Simulation summary

formula & space group & functional & result \\
\hline
L12 Ag3Mg & Pm-3m & r2SCAN meta-GGA & unit cell volume 69.86 Å³; number of formula units Z 1 \\
radium molybdenum oxide RaMo$_{6}$O$_{12}$ & #1 & HSE06 hybrid DFT & unit cell volume 459.8 Å³; number of formula units Z 2 \\
Si & #178 & LAK & cell volume 132.2 Å³; number of atoms in the cell 6; volume per atom 22.03 Å³ \\
Y-Co-Ga compound Y$_{8}$CoGa$_{3}$ & #186 & r2SCAN meta-GGA & cell volume (24 atoms) 608.6 Å³ \\
zinc-blende BiGa & - & PET-MAD-S 1.6 (machine-learned potential) & unit-cell volume (8 atoms) 256.9 Å³; volume per atom 32.11 Å³ \\
ordered BaSe$_{0.5}$S$_{2.5}$ & #5 & r2SCAN meta-GGA & unit cell volume 466.8 Å³; number of atoms in the cell 16 \\
Cu$_{3}$PO$_{4}$F$_{3}$ & #146 & GGA-PBE & cell volume V (hexagonal axes, Z = 3) 498.6 Å³ \\
LiCa & Pm-3m & GGA-PBE & volume of the unit cell 62.78 Å³; number of atoms in the cell 2; volume per atom 31.39 Å³ \\
yttrium silver oxide YAgO$_{2}$ & #194 & HSE06 hybrid DFT & cell volume 131.9 Å³; number of formula units Z 2 \\
hexagonal LiIO$_{3}$ & - & GGA-PBE & unit cell volume 140.8 Å³; number of atoms in the cell 10 \\
Li-Ca-Sn compound LiCaSn & #187 & GGA-PBEsol & unit cell volume 217.7 Å³; number of formula units Z 3; volume per atom 24.19 Å³ \\
BaGe$_{2}$S$_{5}$ & #5 & r2SCANh & volume of the unit cell (Z = 2) 407.0 Å³ \\